Calculated properties

crystal; space group; system; functional; remark; result
Y3Mg3PtGe2; P-62m, hexagonal; -; DFT (r2SCAN); -; "plasma frequency 2.35 eV; rms Fermi velocity 3.91 ×10⁵ m/s; resistivity times mean free path 39.6 ×10⁻¹⁶ Ω m²; lowest plasma frequency 1.74 eV; highest plasma frequency 3.24 eV; resistivity times mean free path along best axis 24.9 ×10⁻¹⁶ Ω m²"
RbNaPuCl6; P-31c, trigonal; -; r2SCAN+rVV10; -; net magnetic moment 0.44 μB per atom
zinc-blende Si0.5Ge0.5; -; interstitial H atom neighboring an interstitial H atom, ordered mixed crystal; hybrid DFT (HSE06); -; "binding energy (positive if they attract) (Fermi level at the valence band's top) 0.91 eV; binding energy (positive if they attract) (Fermi level at mid-gap) 1.79 eV; binding energy (positive if they attract) (Fermi level at the conduction band's bottom) 0.69 eV; binding energy (positive if they attract) (between neutral defects) 2.51 eV"
SrAg3Zn2; Cmcm, orthorhombic; -; DFT (r2SCAN); -; "unscreened plasma energy of free electrons 4.83 eV; least unscreened plasma energy over polarisations 3.45 eV; lowest plasmon 7.93 eV; plasmonic quality −ε1/ε2 at 633 nm 1.0; sunlight absorbed by an opaque piece 27 %; daylight through a 10 nm film 31 %"
VO2; C2/m; -; r2SCAN+U; -; "elastic constant (C44) 63.4 GPa; elastic constant (C55) 87.1 GPa; elastic constant (C66) 41.7 GPa; elastic constant (C15) -8.3 GPa; elastic constant (C25) 5.3 GPa; elastic constant (C35) 12.8 GPa"
ordered Ba0.5Ca0.5Te; R-3m, rhombohedral; electrons in the conduction band; HSE06+SOC; -; "Seebeck coefficient at 600 K (doping 1e+18 per cm³) -573 μV/K; Seebeck coefficient at 600 K (doping 1e+19 per cm³) -376 μV/K; Seebeck coefficient at 600 K (doping 1e+20 per cm³) -188 μV/K; Seebeck coefficient at 600 K (doping 1e+21 per cm³) -57 μV/K"
CrRh2Pd; R-3m; -; DFT (r2SCAN); -; "field gradient Vzz (Cr) -1.86 ×10²¹ V/m²; field gradient's asymmetry (Cr) 0.81; quadrupole coupling size (Cr) 6.74 MHz; highest NQR line (Cr) 3.72 MHz; field gradient Vzz (Rh) -1.19 ×10²¹ V/m²; field gradient's asymmetry (Rh) 0.66"
HgCd4Te5; I-4m2; (100) surface; r2SCAN+rVV10; -; surface energy 0.35 J/m²
largely disordered RuY on amorphous Al2O3 with 2 O/nm² between them; -; -; r2SCAN with HSE06 band edges; "a learned potential made the glass; doubtful"; hole barrier 4.848 eV
CsRbV2N4; F-43m, cubic; -; DFT (r2SCAN); -; theoretical smallest direct gap 0.793 eV
BaSe2S; P-42_1m, tetragonal; hole transport; HSE06+SOC; -; "highest power factor over relaxation time (300 K) 23 ×10¹⁰ W/(m K² s); highest power factor over relaxation time (600 K) 49 ×10¹⁰ W/(m K² s); highest power factor over relaxation time (900 K) 61 ×10¹⁰ W/(m K² s)"
calcium metagermanate perovskite; Pnma, orthorhombic; -; DFT (PBEsol); -; net magnetic moment 0.00 μB per atom
Cs3CdH5; I4/mcm, tetragonal; -; DFT (r2SCAN); -; "strongest infrared line 498 cm-1; strongest infrared line's intensity 5089 km/mol; total infrared intensity 12416 km/mol; highest polar longitudinal frequency 1364 cm-1"
Ba3Ag2Ge4; C2/m; -; DFT (r2SCAN); -; "states at the Fermi level per eV per atom of its element (Ba 5d) 0.61; states at the Fermi level per eV per atom of its element (Ag 4d) 0.078; states at the Fermi level per eV per atom of its element (Ge 4s) 0.023; states at the Fermi level per eV per atom of its element (Ge 4p) 0.62"
Sr2MgRh2; Immm, orthorhombic; -; DFT (r2SCAN); -; "wavelength (dip in reflectance) 510 nm; reflectance (dip in reflectance) 44 %"
anatase titanium(IV) oxide; I4_1/amd, tetragonal; vacant O site neighboring substitutional F on the O site; hybrid DFT (HSE06); -; net spin moment (charge +3) 0 μB